formula, symmetry, case, method, result
Ca2NiCu3Sb4 (calcium nickel copper antimonide), P-4m2, -, r2SCAN, "CIELAB lightness L* 72; CIELAB a* (+ red, − green) -5; CIELAB b* -6; CIELAB chroma C* 8"
TlPH2Se2, C2/m, -, HSE06, calculated direct band gap 2.50 eV; calculated band-gap energy (incl. SOC) 2.14 eV; calculated lowest direct energy gap with spin–orbit effects 2.34 eV
Cd4Te3Se, P-43m, tellurium self-interstitial, r²SCAN+rVV10 with HSE06 band edges, free-to-bound emission linewidth at 300 K (electron capture in charge state +1) 0.28 eV
WC-type ruthenium monoboride, -, -, r²SCAN+DMFT at 600 K with a fixed double counting, "proportion of states on the magnetic ions at the poorer edge of the DMFT band gap, defined as 0 if the gap is absent or set by a broad band 0.00 %"
Li7SbO6, R3, -, r2SCAN, energy above the convex hull 23 meV atom⁻¹; cohesive energy Ec 4.19 eV per atom; mass per unit volume 3.45 g/cm^3; formation energy per atom including spin-orbit coupling -2.000 eV per atom
Tl2F5 (thallium fluoride), C2/c, -, r2SCAN, ρλ product along the least favorable axis 34.1 ×10⁻¹⁶ Ω m²
Ti2NiIr2AgAl2, P-4m2, -, r2SCAN, magnetization M 0.00 Bohr magnetons per atom
La4Pd12Zn intermetallic, Im-3m, -, r2SCAN, volume-specific absorption cross-section σ_abs/V of a small sphere in H₂O (400–700 nm) 11 μm²/μm³; volume-specific absorption cross-section σ_abs/V of a small sphere in H₂O (700–1350 nm) 5.2 μm²/μm³